Simulation summary

Compound  Space group  Case  Functional  Remark  Result  observed
monoclinic Bi1 O4 Ta1  #13  -  r²SCAN  -  electron density-of-states effective mass 3.93 m_0; minimum directional electron effective mass 1.63 m_0; electron effective mass in the heaviest direction 2.28 m_0; vertical energy gap from the conduction band edge to the next band up 0.75 eV; hole density-of-states effective mass 1.04 m_0; smallest principal effective mass of holes 0.56 m_0  -
cubic ordered Sn₀.₆₂₅Si₀.₃₇₅  #215  -  PET-OMAD-S (machine-learned potential)  -  bulk modulus K 51 GPa  -
rhombohedral ordered Hg₀.₅Zn₀.₅S  #160  -  GGA-PBE  -  minimum optical phonon frequency ω_min at the Γ point (imaginary modes negative) 40.56 cm⁻¹  -
2-CN-substituted Zn-based ZIF with H at ring positions 4 and 5  -  -  Ours   (PBE-D4)  -  static dielectric constant εs 2.62; density ρ 1.04 g/cm^3; largest included sphere diameter 9.75 Å  -
monoclinic Li2 O3 Ti1  #12  NSP calculation  r²SCAN+U  -  computed band gap 3.66 eV  -
CoZnGe  Pnma  -  r²SCAN  -  mean atomic volume 13.6 A^3/atom  -
monoclinic Li1 P1 Se2  #9  -  r²SCAN  -  total magnetic moment per atom 0.00 μB/atom  -
tetragonal Cs1 Hg2 Pt2  #139  -  r²SCAN+rVV10  -  density ρ 12.33 g/cm^3; E_coh per atom 2.94 eV per atom; density of states at the Fermi energy 0.42 per eV per atom  -
gamma-TiCu  -  -  PET-OMAD-S (machine-learned potential)  -  Voigt–Reuss–Hill shear modulus 62.07 GPa; modulus of elasticity (Hill average) 161.1 GPa; C11 176.9 GPa; C12 127.6 GPa; C13 97.95 GPa; C33 196.4 GPa  TiCu (amorphous): Young's modulus = 96.7 GPa (293 K)
tetragonal Sb2 V1  #140  -  r²SCAN  -  heat of formation -0.09 eV per atom  -
MoP  P-6m2  -0.8% uniaxial strain along [0001]  r²SCAN  -  phonon contribution to the basal-plane electrical resistivity at room temperature 12.36 μΩ cm; phonon-limited electrical resistivity ρc at room temperature 8.942 μΩ cm; λe-ph 0.274; mean free path of electrons at room temperature 10.70 nm  -
CsThBrCl4  Pnma  -  r²SCAN+rVV10  -  heat of formation -2.43 eV per atom  -
cubic Mn1 P1 Rh2  #225  -  r²SCAN  the magnetic order is undecided  highest magnetic moment on any atom 3.90 Bohr magnetons; magnetisation μ0M 1.29 T; Fermi-level spin polarization magnitude 46 %; min(E_non-FM) − EFM 0.0 meV per magnetic atom  -
monoclinic Al1 Cu3 In2 O6  #12  -  GGA-PBE  doubtful: it includes the strain energy of another functional's geometry  heat of formation -1.36 eV per atom  -
tetragonal Be2 Ni4 Ti1 V1  #123  -  r²SCAN  -  total magnetic moment per atom 0.00 μB/atom  -
GaSb doped to 10^18.87 cm⁻³ with zinc and grown at 400 °C with the anion chemical potential a fraction 0.5 of the way from the anion-poor to the anion-rich limit  -  -  Ours   (r²SCAN)  -  log10 of the free hole concentration p in cm⁻³ 18.87; base-10 logarithm of the equilibrium solubility in cm⁻³ 20.52; supersaturation (μ − μ_sat) -0.642 eV  -